First-principles data

DFT (PBEsol) gives GeSi5C2 [R3m] a unit cell volume (hexagonal axes) of 345.6 Å³, a number of formula units Z of 3 and a volume per atom of 14.40 Å³.

DFT (PBE) gives Sn2FeMn5 [#38] a unit cell volume (Z = 2) of 220.8 Å³.

HSE06 hybrid DFT gives dicobalt boride [#140] a unit cell volume (12 atoms) of 104.1 Å³ and a volume per atom of 8.674 Å³.

PET-MAD-S 1.6 (machine-learned potential) gives AlRuTi4N2 [#187] a unit cell volume (8 atoms) of 101.3 Å³.

B3LYP predicts that CsLaP4O12 [P21] has a unit cell volume (Z = 2) of 612.0 Å³ and a volume per atom of 17.00 Å³.

DFT (PBEsol) predicts that CdAg2CsF5 [#71] has a unit cell volume (Z = 2) of 312.4 Å³.

DFT (PBEsol) predicts that TiZrBa2O6 [#225] has a unit cell volume of 550.9 Å³, a number of formula units Z of 4 and a volume per atom of 13.77 Å³.

r2SCAN-L predicts that rutile GeO2 [P42/mnm] has a unit cell volume (Z = 2) of 56.80 Å³ and a volume per atom of 9.467 Å³.

r2SCAN meta-GGA gives Cu2Li5Si2 [#164] a unit cell volume (9 atoms) of 120.3 Å³.

r2SCAN meta-GGA predicts that Cu3Ag5 [#160] has a unit cell volume (hexagonal axes, 24 atoms) of 366.0 Å³.

PET-MAD-S 1.6 (machine-learned potential) predicts that ZnAcAsO [#129] has a unit cell volume of 161.7 Å³, a number of formula units Z of 2 and a volume per atom of 20.21 Å³.

r2SCAN meta-GGA gives VCr [Imma] a unit cell volume of 97.47 Å³ and a number of formula units Z of 4.

r2SCAN meta-GGA gives NiSrSi [#187] a unit cell volume (3 atoms) of 64.50 Å³ and a volume per atom of 21.50 Å³.

rSCAN gives rock-salt aluminum phosphide a unit cell volume (8 atoms) of 127.7 Å³ and a volume per atom of 15.96 Å³.

r2SCAN+rVV10 predicts that NiMgSb [#166] has a unit cell volume (hexagonal axes, Z = 6) of 328.1 Å³.

r2SCAN meta-GGA gives hexagonal close-packed lutetium a unit cell volume (2 atoms) of 58.04 Å³.